DFT results

compound & functional & remark & film material's bulk k-value (static, out-of-plane) & bulk electronic dielectric constant of the film material normal to the interface \\
\hline
HfSiO$_{4}$(101) (I4$_{1}$/amd)/Ni(111) (Fm-3m) interface & r2SCAN+rVV10 & this method missed its lab check & 11.4 & 3.77 \\